Calculated properties

At the Stillinger-Weber (force field) level, CdHg4SeTe4 (Imm2) shows a volume of the conventional unit cell of 651.9 Å³ and a number of formula units Z of 2.
At the DFT-LDA level, Pb2Ge2Se3Te3 (Cm) shows a unit cell volume of 526.1 Å³, a number of formula units Z of 2 and a volume per atom of 26.31 Å³.
At the BEEF-vdW level, Sn2AsTe (R-3m) shows a volume of the conventional unit cell (hexagonal axes, 12 atoms) of 349.8 Å³.
At the DFT (PBE) level, SnGe3HfSiN8 (Pm) shows a volume of the conventional unit cell of 192.5 Å³ and a number of formula units Z of 1.
According to PET-OMat-S (machine-learned potential), MgMnO2 (P3m1) (remark: not the ground state) has a cell volume of 53.00 Å³ and a number of formula units Z of 1.
According to vdW-DF-cx, potassium metaborate (R-3c) has a unit-cell volume (hexagonal axes, 72 atoms) of 1022 Å³.
According to r2SCAN meta-GGA, BeCdSeTe (Pmm2) has a unit cell volume of 101.7 Å³ and a number of atoms in the cell of 4.
At the rigid-ion Morse (force field) level, zirconium oxide (Pca21) shows a conventional cell volume (Z = 4) of 136.9 Å³.
According to r2SCAN+rVV10, Ac4AsSe2S (P2/m) has a conventional cell volume of 246.8 Å³ and a number of atoms in the cell of 8.
According to r2SCAN meta-GGA, Ca5Sn2As6 (Pbam) has a conventional cell volume of 672.1 Å³, a number of formula units Z of 2 and a volume per atom of 25.85 Å³.
According to r2SCAN meta-GGA, MgTi2Pt9 (P4/mmm) has a cell volume (Z = 1) of 180.7 Å³ and a volume per atom of 15.06 Å³.
At the r2SCAN meta-GGA level, InGa2AlO6 (R3) shows a cell volume (hexagonal axes) of 300.2 Å³ and a number of atoms in the cell of 30.
At the PET-MAD-S 1.6 (machine-learned potential) level, BaAu3Si (I4mm) shows a unit cell volume (10 atoms) of 227.5 Å³.
According to rev-vdW-DF2, WZrS3Se (P3m1) has a volume of the conventional unit cell of 124.8 Å³, a number of formula units Z of 1 and a volume per atom of 20.80 Å³.
According to RPBE, wolframite indium tantalate (P2/c) has a unit-cell volume (Z = 2) of 153.4 Å³.
At the DFT (PBEsol) level, MoWO5 (Amm2) shows a volume of the conventional unit cell (14 atoms) of 183.2 Å³.
At the DFT (PBEsol) level, Mg3La3PdAu2 (P-62m) shows a conventional cell volume (Z = 1) of 217.0 Å³.
According to r2SCAN meta-GGA, La3Re2N6 (I4/mmm) has a cell volume (Z = 2) of 310.9 Å³.
According to DFT (PBEsol), Au2Ga2Sn (P-3m1) has a conventional cell volume of 102.8 Å³ and a number of formula units Z of 1.
At the PET-OMAD-S (machine-learned potential) level, V2MoS6 (P42/mnm) shows a unit cell volume of 304.3 Å³, a number of formula units Z of 2 and a volume per atom of 16.90 Å³.
According to MACE-MPA-0 (machine-learned potential), zirconium orthosilicate (Cmmm) has a unit cell volume (12 atoms) of 126.6 Å³.
According to r2SCAN meta-GGA, Ge3Te4 (C2/m) has a unit cell volume (Z = 2) of 395.0 Å³.
At the DFT (PBEsol) level, Tb2W2Si2C (C2/m) shows a volume of the unit cell (Z = 2) of 241.8 Å³ and a volume per atom of 17.27 Å³.
At the r2SCAN meta-GGA level, MoFe4 (P-1) (remark: doubtful) shows a unit-cell volume of 61.79 Å³, a number of formula units Z of 1 and a volume per atom of 12.36 Å³.
According to r2SCAN meta-GGA, Zn2SnSiBi4 (I-4) has a unit-cell volume of 521.8 Å³ and a number of atoms in the cell of 16.
At the DFT (PBEsol) level, CaAuMg3 (I4mm) shows a unit cell volume (10 atoms) of 243.6 Å³.
At the r2SCAN meta-GGA level, MgRh6As4 (P-6m2) shows a unit cell volume (11 atoms) of 166.8 Å³.
According to r2SCAN meta-GGA, Hf2ON2 (C2/m) has a conventional cell volume of 355.5 Å³, a number of atoms in the cell of 30 and a volume per atom of 11.85 Å³.
At the rev-vdW-DF2 level, Nb(NS2)8(AsF6)7F6 (C2/m) shows a volume of the unit cell of 2566 Å³ and a number of formula units Z of 2.
According to DFT (PBE), LiYHf2O6 (P4/mmm) has a unit-cell volume (Z = 1) of 133.8 Å³ and a volume per atom of 13.38 Å³.
According to DFT (PBEsol), cubic rubidium lead triiodide has a cell volume V of 244.3 Å³, a number of atoms in the cell of 5 and a volume per atom of 48.86 Å³.
At the r2SCAN+U level, K2AgNpCl8 (P2/m) shows a unit cell volume of 375.0 Å³ and a number of formula units Z of 1.